Within r2SCAN+U, KTi(SO4)2·H2O in #11 is found to have an elastic constant (C11) of 53.0 GPa, an elastic constant (C12) of 31.3 GPa, an elastic constant (C13) of 13.0 GPa, an elastic constant (C22) of 150 GPa, an elastic constant (C23) of 25.0 GPa and an elastic constant (C33) of 61.5 GPa. Within DFT-r2SCAN, NiPt6Zn5 in Immm is found to have a shear modulus of 71.6 GPa, a Young's modulus of 192 GPa, a Poisson ratio of 0.34, a density of 15.4 g/cm³, a hydrostatic bulk modulus of 198 GPa and a universal anisotropy index of 0.92.